Computed values

Sc₃Pd₂Au (P4/mmm, tetragonal) by MACE-MPA-0 (machine-learned potential) → unit cell volume (6 atoms) 112.3 Å³
GaAl₃Sb₂As₂ (Pm, monoclinic) by GGA-PBEsol → volume of the conventional unit cell 206.9 Å³, number of atoms in the cell 8
V2MoMn (Pmma) by HSE12 → cell volume V (Z = 2) 102.4 Å³
CaGeO3 (Cmcm) by GGA-PBEsol → conventional cell volume (Z = 4) 207.6 Å³
TiSi₂ (P2₁/m, monoclinic) by r²SCAN → volume of the unit cell (6 atoms) 84.97 Å³, volume per atom 14.16 Å³
Tb₂Ti₂O₇ (Fd3̄m, cubic) by r²SCAN+rVV10 → cell volume (Z = 8) 1029 Å³
Pd₃Pt₃Cu₂ (Immm, orthorhombic) by HSE → cell volume V (16 atoms) 227.8 Å³
V6GeSb (Pm-3) by r²SCAN → conventional cell volume 112.4 Å³, number of atoms in the cell 8
Y₅CS₅ (C2/m, monoclinic) by r²SCAN+SOC → unit cell volume (Z = 2) 486.8 Å³
MgCd₂Te₃ (I4̄m2, tetragonal) by GGA-PBEsol → unit cell volume (12 atoms) 407.4 Å³
Ag₃BiS₄ (C2/m, monoclinic) by GGA-PBEsol → unit cell volume (Z = 2) 317.0 Å³, volume per atom 19.81 Å³
SbSBr (Pnma, orthorhombic) by PET-MAD-S 1.6+D3(BJ) (machine-learned potential) → unit cell volume (Z = 4) 322.8 Å³
IrPtCuAl₆ (P4mm, tetragonal) by GGA-PBEsol → unit cell volume (9 atoms) 150.9 Å³, volume per atom 16.77 Å³
CuZn6AlTe2S6 (Cm) by r²SCAN → unit cell volume 683.8 Å³, number of formula units Z 2
Ti₂CN (Pmmn, orthorhombic) by GGA-PBEsol → unit cell volume 76.68 Å³, number of formula units Z 2
B3 BeTe by vdW-DF-cx → unit-cell volume 179.9 Å³, number of atoms in the cell 8, volume per atom 22.49 Å³
In₄NAs₃ (Cm, monoclinic) by r²SCAN → unit cell volume (16 atoms) 395.3 Å³
Mg₂Pt₃Zn₄ (C2/m, monoclinic) by r²SCAN → unit cell volume (18 atoms) 266.0 Å³, volume per atom 14.78 Å³
RaSr₂PdO₅ (Immm, orthorhombic) by GGA-PBEsol → unit cell volume (18 atoms) 275.4 Å³
Zn₄Sn₃GeN₈ (P1, triclinic) by HSE → volume of the conventional unit cell 206.7 Å³, number of formula units Z 1
CsK3Fe4Si4O16 (P21) by r²SCAN+U+rVV10 → unit-cell volume (56 atoms) 844.5 Å³
ZnHfN2 (Fdd2) by SevenNet-0+D3(BJ) (machine-learned potential) → unit cell volume 437.2 Å³, number of formula units Z 8
BaTi4O9 (Pmmn) by r²SCAN → cell volume V 350.1 Å³, number of atoms in the cell 28
CoCu3 (Pmmm) by PET-OMat-S (machine-learned potential) → unit-cell volume (Z = 1) 46.32 Å³